CaMg3Bi3 (R-3, No. 148); r²SCAN+rVV10; E_above_hull 107 meV per atom; cohesive energy (E_coh) 2.65 eV atom⁻¹; D(EF) 0.49 per eV per atom; bare linear specific-heat coefficient γb 8.12 mJ/(mol K²); density 5.65 g/cm3; formation enthalpy with spin-orbit coupling -0.480 eV atom⁻¹
TiTaPdPt (P4mm); r²SCAN; E_above_hull 102 meV per atom; cohesive energy (E_coh) 6.21 eV atom⁻¹; D(EF) 0.51 per eV per atom; bare linear specific-heat coefficient γb 4.80 mJ/(mol K²); density 13.68 g/cm3; formation enthalpy with spin-orbit coupling -0.598 eV atom⁻¹
Ta5Mo4Mn (P4/mmm, No. 123); r²SCAN; E_above_hull 27 meV per atom; cohesive energy (E_coh) 6.71 eV atom⁻¹; D(EF) 0.52 per eV per atom; bare linear specific-heat coefficient γb 12.3 mJ/(mol K²); density 13.79 g/cm3; formation enthalpy with spin-orbit coupling -0.167 eV atom⁻¹
AgIn2Sn (P4/mmm); r²SCAN; E_above_hull 120 meV per atom; cohesive energy (E_coh) 2.66 eV atom⁻¹; D(EF) 0.36 per eV per atom; bare linear specific-heat coefficient γb 3.44 mJ/(mol K²); density 8.03 g/cm3; formation enthalpy with spin-orbit coupling 0.072 eV atom⁻¹
Ag4Zn (C2/m, No. 12); r²SCAN; E_above_hull 10 meV per atom; cohesive energy (E_coh) 2.60 eV atom⁻¹; D(EF) 0.26 per eV per atom; bare linear specific-heat coefficient γb 3.05 mJ/(mol K²); density 9.92 g/cm3
Ba5SnGe2 (I4/mcm); r²SCAN; E_above_hull 0.0 meV per atom; cohesive energy (E_coh) 3.36 eV atom⁻¹; D(EF) 0.24 per eV per atom; bare linear specific-heat coefficient γb 4.56 mJ/(mol K²); density 4.91 g/cm3; formation enthalpy with spin-orbit coupling -0.713 eV atom⁻¹
BaMgGa2Sn2 (P-3m1, No. 164); r²SCAN; E_above_hull 71 meV per atom; cohesive energy (E_coh) 3.04 eV atom⁻¹; D(EF) 0.25 per eV per atom; bare linear specific-heat coefficient γb 3.54 mJ/(mol K²); density 5.57 g/cm3; formation enthalpy with spin-orbit coupling -0.383 eV atom⁻¹
CaCr2B6 (Immm); r²SCAN; E_above_hull 9 meV per atom; cohesive energy (E_coh) 5.57 eV atom⁻¹; D(EF) 0.34 per eV per atom; bare linear specific-heat coefficient γb 7.11 mJ/(mol K²); density 4.16 g/cm3
La2In2Sn (C2/m, No. 12); r²SCAN; E_above_hull 77 meV per atom; cohesive energy (E_coh) 3.88 eV atom⁻¹; D(EF) 0.17 per eV per atom; bare linear specific-heat coefficient γb 1.95 mJ/(mol K²); density 6.74 g/cm3; formation enthalpy with spin-orbit coupling -0.704 eV atom⁻¹
ZrNiRhZn (F-43m); r²SCAN; E_above_hull 79 meV per atom; cohesive energy (E_coh) 4.88 eV atom⁻¹; D(EF) 0.70 per eV per atom; bare linear specific-heat coefficient γb 6.60 mJ/(mol K²); density 8.97 g/cm3
Eu2VF8 (P-1, No. 2); r²SCAN+U; E_above_hull 0.0 meV per atom; D(EF) 0.94 per eV per atom; bare linear specific-heat coefficient γb 24.4 mJ/(mol K²); density 5.33 g/cm3
Hf2Pt3 (Cmcm, No. 63); r²SCAN; E_above_hull 14 meV per atom; cohesive energy (E_coh) 7.14 eV atom⁻¹; D(EF) 0.43 per eV per atom; bare linear specific-heat coefficient γb 5.05 mJ/(mol K²); density 17.78 g/cm3; formation enthalpy with spin-orbit coupling -1.160 eV atom⁻¹
Ca6AgIn3 (P21/m); r²SCAN; E_above_hull 35 meV per atom; cohesive energy (E_coh) 2.68 eV atom⁻¹; D(EF) 0.35 per eV per atom; bare linear specific-heat coefficient γb 8.2 mJ/(mol K²); density 3.90 g/cm3
Mg11In13 (Cmmm, No. 65); r²SCAN; E_above_hull 5 meV per atom; cohesive energy (E_coh) 2.21 eV atom⁻¹; D(EF) 0.36 per eV per atom; bare linear specific-heat coefficient γb 20.4 mJ/(mol K²); density 5.29 g/cm3
TaW7 (P4/mmm, No. 123); r²SCAN; E_above_hull 2 meV per atom; cohesive energy (E_coh) 8.02 eV atom⁻¹; D(EF) 0.31 per eV per atom; bare linear specific-heat coefficient γb 5.92 mJ/(mol K²); density 18.9 g/cm3; formation enthalpy with spin-orbit coupling -0.055 eV atom⁻¹
CaFe2Ga2C (P4/mmm, No. 123); r²SCAN; E_above_hull 168 meV per atom; cohesive energy (E_coh) 4.26 eV atom⁻¹; D(EF) 0.28 per eV per atom; bare linear specific-heat coefficient γb 4.02 mJ/(mol K²); density 5.85 g/cm3
TiFeRhSi (F-43m); r²SCAN; E_above_hull 62 meV per atom; cohesive energy (E_coh) 5.57 eV atom⁻¹; D(EF) 0.30 per eV per atom; bare linear specific-heat coefficient γb 2.84 mJ/(mol K²); density 7.63 g/cm3
Y2Mn3FeSi4 (P-4m2, No. 115); r²SCAN; E_above_hull 0.0 meV per atom; cohesive energy (E_coh) 4.75 eV atom⁻¹; D(EF) 0.56 per eV per atom; bare linear specific-heat coefficient γb 13.2 mJ/(mol K²); density 5.19 g/cm3
FeCrGeSe4 (P4_122, No. 91); r²SCAN; E_above_hull 78 meV per atom; cohesive energy (E_coh) 3.62 eV atom⁻¹; D(EF) 0.17 per eV per atom; bare linear specific-heat coefficient γb 2.87 mJ/(mol K²); density 5.45 g/cm3
Rh2HfAl (P4/mmm, No. 123); r²SCAN; E_above_hull 79 meV per atom; cohesive energy (E_coh) 6.22 eV atom⁻¹; D(EF) 0.41 per eV per atom; bare linear specific-heat coefficient γb 3.84 mJ/(mol K²); density 11.08 g/cm3; formation enthalpy with spin-orbit coupling -1.018 eV atom⁻¹
AuZn11In (C2/m, No. 12); r²SCAN; E_above_hull 82 meV per atom; cohesive energy (E_coh) 1.67 eV atom⁻¹; D(EF) 0.28 per eV per atom; bare linear specific-heat coefficient γb 8.6 mJ/(mol K²); density 8.24 g/cm3; formation enthalpy with spin-orbit coupling 0.015 eV atom⁻¹
Ba2Pd5As3 (Ibam); r²SCAN; E_above_hull 58 meV per atom; cohesive energy (E_coh) 4.08 eV atom⁻¹; D(EF) 0.62 per eV per atom; bare linear specific-heat coefficient γb 14.5 mJ/(mol K²); density 8.08 g/cm3
Zr2ZnN (R-3m, No. 166); r²SCAN; E_above_hull 97 meV per atom; cohesive energy (E_coh) 5.49 eV atom⁻¹; D(EF) 0.44 per eV per atom; bare linear specific-heat coefficient γb 4.20 mJ/(mol K²); density 6.76 g/cm3
HfCoPt2 (P4/mmm); r²SCAN; E_above_hull 22 meV per atom; cohesive energy (E_coh) 6.47 eV atom⁻¹; D(EF) 0.24 per eV per atom; bare linear specific-heat coefficient γb 2.20 mJ/(mol K²); density 17.21 g/cm3; formation enthalpy with spin-orbit coupling -0.850 eV atom⁻¹